1. Au6GaZn [No. 187]: r2SCAN meta-GGA volume of the conventional unit cell (Z = 1) 135.1 Å³